Simulation summary

Hf₃Zr₃MnSn₂ in P-62m, no. 189, As on the Sn site, 16.7% As | SCAN+rVV10 | electronic DOS in a window of about ±0.4 eV centered on the Fermi energy 0.958 states/eV per atom
C54 titanium disilicide, vanadium on the Si site, 1 in 24 | PBEsol | electronic DOS in a window of about ±0.4 eV centered on the Fermi energy 0.447 states/eV per atom
Sc₃YN₂ in P6₃/mmc, no. 194, -1.2% biaxial strain in the (0001) plane | SCAN+rVV10 | electronic DOS in a window of about ±0.4 eV centered on the Fermi energy 0.695 states/eV per atom
MoNi₃Al₂ in P4/mmm, no. 123 | optPBE-vdW | electronic DOS in a window of about ±0.4 eV centered on the Fermi energy 0.700 states/eV per atom
YScTe4 in C2/c | LDA | electronic DOS in a window of about ±0.4 eV centered on the Fermi energy 0.345 states/eV per atom
Mn2IrCo2CuAl2 in I222 | PBEsol | electronic DOS in a window of about ±0.4 eV centered on the Fermi energy 0.576 states/eV per atom | DOS spin polarization near EF 24.66 % | maximum site-projected spin moment 2.995 μ_B | E − E(P-4m2 order, 100% unlike pairs) -5.206 meV atom⁻¹
Y₃Zn₂CdIn₆ in C2/m, no. 12, +2% uniaxial strain along [010], other dimensions held | PBEsol | electronic DOS in a window of about ±0.4 eV centered on the Fermi energy 0.370 states/eV per atom | ΔE vs. the undeformed cell 3.260 meV atom⁻¹ | σ_uniaxial (tensile > 0) 2.319 GPa
WMo3Cu2Al10 in Cmmm | r2SCAN+SOC | electronic DOS in a window of about ±0.4 eV centered on the Fermi energy 0.131 states/eV per atom
Pd₃Ni₇ in P-6m2, no. 187 | LDA | electronic DOS in a window of about ±0.4 eV centered on the Fermi energy 1.627 states/eV per atom | DOS spin polarization near EF -58.74 % | maximum site-projected spin moment 0.761 μ_B
Zn₃Pt₆CoNi₂ in C2/m, no. 12, on the lattice of Mg3Pt6CoNi2 | PBEsol | electronic DOS in a window of about ±0.4 eV centered on the Fermi energy 0.862 states/eV per atom | DOS spin polarization near EF -37.46 % | maximum site-projected spin moment 1.966 μ_B
ZrNbCGe in P-3m1, neutral Nb-on-Ge antisite, 32-atom cell | r2SCAN-L | electronic DOS in a window of about ±0.4 eV centered on the Fermi energy 0.455 states/eV per atom
BaGd₂Te₃ in C2/m, no. 12 | HSE06 | electronic DOS in a window of about ±0.4 eV centered on the Fermi energy 0.336 states/eV per atom | maximum site-projected spin moment 7.262 μ_B
Mg₃Ru₂Ga₃ in P-62m, no. 189, neutral Ga-on-Mg antisite defect, 24-atom cell | PBEsol | electronic DOS in a window of about ±0.4 eV centered on the Fermi energy 0.487 states/eV per atom
La₈CuSn₂ in P-1, no. 2, Pb on the Sn site, 1 in 6 | r2SCAN+SOC | electronic DOS in a window of about ±0.4 eV centered on the Fermi energy 1.060 states/eV per atom
BaZnIn₃ in I4mm, no. 107 | HSE06 | electronic DOS in a window of about ±0.4 eV centered on the Fermi energy 0.311 states/eV per atom
Co₅Ni₂Ge₄ in P3m1, no. 156, Pt on the Co site (next to 7 Co, 6 Ge and 1 Ni), 1 in 15 | PBEsol | electronic DOS in a window of about ±0.4 eV centered on the Fermi energy 0.883 states/eV per atom | DOS spin polarization near EF -27.57 % | maximum site-projected spin moment 1.116 μ_B
Ca₂La₂Ru in P4/mmm, no. 123, neutral Ca vacancy (12-fold site), 30-atom cell | WC | electronic DOS in a window of about ±0.4 eV centered on the Fermi energy 0.979 states/eV per atom
Ni₂Ga₂Al in P-3m1, no. 164 | r2SCAN+rVV10 | electronic DOS in a window of about ±0.4 eV centered on the Fermi energy 0.258 states/eV per atom
Ge₂Si₅C in P3m1, no. 156, Ga on the Si site (site 3 of 5), 20% Ga | AM05 | electronic DOS in a window of about ±0.4 eV centered on the Fermi energy 0.159 states/eV per atom
LaCu₂Ga₃ in P6/mmm, no. 191, neutral Cu self-interstitial, 36-atom cell | r²SCAN | electronic DOS in a window of about ±0.4 eV centered on the Fermi energy 0.307 states/eV per atom
BaSnCuSe3 in P21/m | AM05 | electronic DOS in a window of about ±0.4 eV centered on the Fermi energy 0.453 states/eV per atom
RuIr₂Co in Pmmm, no. 47, spins 120° spiral | PBEsol (remark: doubtful) | electronic DOS in a window of about ±0.4 eV centered on the Fermi energy 1.191 states/eV per atom | maximum site-projected spin moment 0.068 μ_B | energy referenced to the solution from a parallel initial spin alignment 13.17 meV per Co atom
Nb₁₃Au₃ in Pmmm, no. 47, neutral Nb vacancy (site 4 of 6), 32-atom cell | HISS | electronic DOS in a window of about ±0.4 eV centered on the Fermi energy 0.767 states/eV per atom
NbNi₄Al₅ in P4/mmm, no. 123 | BEEF-vdW | electronic DOS in a window of about ±0.4 eV centered on the Fermi energy 0.419 states/eV per atom
Mg₄IrNiIn₂ in P-6m2, no. 187 | HSE06 | electronic DOS in a window of about ±0.4 eV centered on the Fermi energy 0.411 states/eV per atom
Zr₂PdAu in P4/mmm, no. 123, Cd on the Au site, 1 in 8 | r²SCAN | electronic DOS in a window of about ±0.4 eV centered on the Fermi energy 0.962 states/eV per atom
IrRhPt₄Al₄ in C2/m, no. 12 | AM05 | electronic DOS in a window of about ±0.4 eV centered on the Fermi energy 0.236 states/eV per atom | enthalpy of mixing ΔH_mix from the P-3m1 end members RhPt₂Al₂ and IrPt₂Al₂ 0.244 meV atom⁻¹
Pt2Ni3Sn4 in P3m1, neutral Ni vacancy (next to 2 Pt and 6 Sn), 36-atom cell | HSE06 | electronic DOS in a window of about ±0.4 eV centered on the Fermi energy 0.327 states/eV per atom
Sr2Pd4Ge3Si in P-4m2, neutral Ge vacancy (5-fold site), 30-atom cell | PBEsol | electronic DOS in a window of about ±0.4 eV centered on the Fermi energy 0.464 states/eV per atom
Hf2ZrTaS8 in P2/m, neutral Zr-on-Hf antisite (site 1 of 2), 24-atom cell | HSE06+D3(BJ) | electronic DOS in a window of about ±0.4 eV centered on the Fermi energy 0.216 states/eV per atom
Mo₄IrRhCo₂ in P4/mmm, no. 123, 1 + 1 superlattice | N12 | electronic DOS in a window of about ±0.4 eV centered on the Fermi energy 0.728 states/eV per atom
Sc₂FeAg in P4/mmm, no. 123, neutral Ag self-interstitial, 32-atom cell | r²SCAN | electronic DOS in a window of about ±0.4 eV centered on the Fermi energy 0.457 states/eV per atom